{"formula": "BaCr2O7", "sg": "C2/c", "xc": "r2SCAN", "stiffness coefficient c11 [GPa]": 51.5, "stiffness coefficient c12 [GPa]": 24.0, "stiffness coefficient c13 [GPa]": 22.7, "stiffness coefficient c22 [GPa]": 53.2, "stiffness coefficient c23 [GPa]": 18.7, "stiffness coefficient c33 [GPa]": 34.6}
{"formula": "cubic LiZrPtGa", "sg": "#216", "case": "(001) biaxial strain, ε = +1.5%", "xc": "SCAN+rVV10", "calculated band-gap energy [eV]": 1.6}
{"formula": "hannebachite (Ca₂(SO₃)₂·H₂O)", "xc": "r2SCAN", "stiffness coefficient c44 [GPa]": 22.9, "stiffness coefficient c55 [GPa]": 37.5, "stiffness coefficient c66 [GPa]": 33.2}
{"formula": "tetragonal EuHI", "sg": "#129", "xc": "r2SCAN+rVV10", "single-layer electron affinity [eV]": 2.94, "net magnetic moment of the monolayer [μB per formula unit]": 7, "overall nucleus-to-nucleus thickness of the 2D sheet [Å]": 5.69, "relaxation strain of the exfoliated layer [%]": -1.3, "center-to-center distance between adjacent layers in the bulk [Å]": 8.33, "shortest interatomic distance between layers [Å]": 4.13}